According to r2SCANh, Sr2HfTiO6 (C2/m) has a total magnetic moment of 0.00 μB/formula unit.